PBEsol+DMFT gives AlB2-type molybdenum diboride (MoB2) an electronic heat capacity coefficient γ of 4.080 mJ/(mol K²). Experiment gives MoB2 (phase not stated) a Sommerfeld coefficient of 3.39 mJ/(mol K²).
r2SCAN+DMFT at 600 K with a fixed double counting predicts that Co2BeSi (Fm-3m) (double counting: fixed, bands: r2scan, kelvin: 600) has a magnetic ions' share of the states at the poorer edge of the gap by DMFT, taken as 0 if there is no gap or a wide band sets it of 0.00 % and an electronic heat capacity coefficient by DMFT of 3.6 mJ/(mol K²).